First-principles data

Q: What does HSE06 hybrid DFT give for Zn3HgTe4 (space group Pmn2_1, no. 31)?
A: The ε∞ is 7.91, the optical index n is 2.81, the refractive index anisotropy (Δn) is 0.040, the reflectance R (hν < Eg) is 0.226 and the electronic polarizability is 39.4 Å³ per formula unit.